| formula | space group | functional | result |
|---|---|---|---|
| Ge2O3Cl2 | R-3, No. 148 | r2SCAN+D4 | unit-cell volume (hexagonal axes, 84 atoms) 1649 Å³ |
| BAl3P3Sb | Amm2, No. 38 | HSE06 | unit-cell volume 318.8 Å³; number of atoms in the cell 16 |
| Mg3ZnSe3Te | Pmm2 | HSE06 | unit-cell volume 216.4 Å³; number of formula units Z 1; volume per atom 27.05 Å³ |
| tantalum hafnium niobium silicide (TaHf2NbSi4) | Pmmm, No. 47 | PBEsol | unit-cell volume 129.5 Å³; number of formula units Z 1 |